{"formula": "MnVP2", "sg": "P-3m1", "xc": "PET-OMat-S (machine-learned potential)", "cell volume V [Å³]": 51.09, "number of formula units Z": 1}
{"formula": "Nb2WCu2Al4", "sg": "Cm", "xc": "SG4", "cell volume V [Å³]": 266.8, "number of atoms in the cell": 18}
{"formula": "Cs2Na2Tl2BiSb", "sg": "Pm", "xc": "PET-MAD-S 1.6 (machine-learned potential)", "cell volume V [Å³]": 320.2, "number of atoms in the cell": 8}
{"formula": "K4AgAuBi2", "sg": "C2/m", "xc": "GGA-PBE", "cell volume V (Z = 2) [Å³]": 586.5}